DFT results

r2SCAN+rVV10 predicts that PtAu2ZrO5 (Pmn21, no. 31) has a unit cell volume (72 atoms) of 986.4 Å³. EAM (force field) gives Ag7PdAl (Imm2, no. 44) a unit cell volume (18 atoms) of 299.7 Å³. DFT (r2SCAN) gives Sc5Co2AgIn2 (P4/mbm, no. 127) a unit cell volume of 391.4 Å³ and a number of formula units Z of 2. r2SCAN+rVV10 gives rock-salt YBi (Fm-3m) a unit cell volume of 249.2 Å³, a number of atoms in the cell of 8 and a volume per atom of 31.15 Å³. CHGNet 0.3.0 (machine-learned potential) predicts that B-Ta2O5 has a unit cell volume of 349.3 Å³ and a number of formula units Z of 4. PET-OMAD-S (machine-learned potential) gives InGa2P3 (Imm2, no. 44) a unit cell volume of 261.1 Å³ and a number of atoms in the cell of 12. DFT (r2SCAN) predicts that WSi5C6 (P3m1, no. 156) has a unit cell volume (12 atoms) of 129.2 Å³. DFT (r2SCAN) predicts that CsLaIr4Ge2Si2 (P4mm, no. 99) has a unit cell volume (Z = 1) of 215.2 Å³. DFT (r2SCAN) gives Zr2CS MAX phase (P63/mmc, no. 194) a unit cell volume of 124.1 Å³, a number of atoms in the cell of 8 and a volume per atom of 15.51 Å³. EAM (force field) predicts that Ti3Mo2Al (P4/mmm, no. 123) (remark: doubtful: it relaxed to a cell whose proportions differ from the given one's by over 8%) has a unit cell volume (Z = 1) of 101.2 Å³. SOGGA predicts that SrMoNO2 (P4/mmm) has a unit cell volume (5 atoms) of 61.20 Å³ and a volume per atom of 12.24 Å³. DFT (LDA) gives luzonite-type InGa3P4 a unit cell volume of 167.6 Å³, a number of atoms in the cell of 8 and a volume per atom of 20.95 Å³. PET-OMAD-S (machine-learned potential) gives Zr3Ta3Si2Ge (P-62m) a unit cell volume (Z = 1) of 160.0 Å³ and a volume per atom of 17.77 Å³. DFT (r2SCAN) predicts that Mn3CrS6 (R-3, no. 148) has a unit cell volume (hexagonal axes, Z = 3) of 547.5 Å³ and a volume per atom of 18.25 Å³. DFT (PBEsol) gives B2NSb (R3m, no. 160) a unit cell volume (hexagonal axes) of 284.7 Å³, a number of formula units Z of 6 and a volume per atom of 11.86 Å³. DFT (r2SCAN) gives TlCu2Te2 (I4/mmm, no. 139) a unit cell volume of 250.2 Å³, a number of formula units Z of 2 and a volume per atom of 25.02 Å³. optPBE-vdW predicts that ScHfBi (I4/mmm, no. 139) has a unit cell volume (Z = 4) of 291.0 Å³ and a volume per atom of 24.25 Å³. PET-OMAD-S (machine-learned potential) predicts that BeCdSeTe (Pmm2, no. 25) has a unit cell volume of 99.05 Å³ and a number of atoms in the cell of 4. r2SCAN+rVV10 predicts that Y2HTe2 (P-6m2, no. 187) has a unit cell volume (Z = 1) of 116.6 Å³. SOGGA gives Y3AgAuIn (I4/mmm, no. 139) a unit cell volume (24 atoms) of 561.1 Å³. SevenNet-l3i5+D3(BJ) (machine-learned potential) predicts that Ga4CO4 (I-4, no. 82) has a unit cell volume (18 atoms) of 237.1 Å³. r2SCAN+rVV10 gives BaY2Se4 (Pnma, no. 62) a unit cell volume of 803.9 Å³, a number of formula units Z of 4 and a volume per atom of 28.71 Å³. r2SCAN+rVV10 gives RbLiMn2Bi2 (P4/nmm, no. 129) a unit cell volume of 338.8 Å³, a number of formula units Z of 2 and a volume per atom of 28.23 Å³. PET-MAD-S 1.6 (machine-learned potential) predicts that TaTiW4Mo2 (P-4m2, no. 115) has a unit cell volume (Z = 1) of 129.1 Å³.